## tetragonal Ti<sub>4</sub>MnPd<sub>15</sub> in P4/mmm
r²SCAN results
magnetisation: 0.18 T
spin polarisation at Fermi level: 13 %

## tetragonal La<sub>2</sub>Ga<sub>3</sub>Al<sub>5</sub> in P-4m2
r²SCAN results
volume: 21 Å³/atom